Simulation summary

Formula & Symmetry & System & Theory & Remark & Result \\
\hline
Ba$_{2}$O$_{6}$SrU & P2$_{1}$/c, #14 & 300 K & DFT-r2SCAN & - & lattice thermal conductivity 1.7 W/(m K); isotopically pure lattice thermal conductivity 1.7 W/(m K); lattice thermal conductivity in 100 nm grains 1.4 W/(m K); lattice thermal diffusivity 0.84 mm²/s; isochoric heat capacity 2.04 MJ/(m³ K); heat capacity weighted anharmonic linewidth percent of frequency 4.3 \\
O$_{12}$Se$_{2}$Ta$_{3}$Tl & P$\bar{3}$m1, #164 & - & DFT-r2SCAN & has imaginary modes & most imaginary phonon frequency -50 cm-1; highest phonon frequency 1039 cm-1 \\
F$_{2}$HNa & R$\bar{3}$m, #166 & - & HSE06@PBE & - & calculated smallest direct gap 9.149 eV \\
R-3m Sb(01-15) on P21/c La2Si2O7(100) & - & - & r²SCAN+rVV10 with HSE06 band edges & this method failed a lab check: a barrier's change between two metals on one substrate & electron barrier 4.62 eV; hole barrier 2.33 eV \\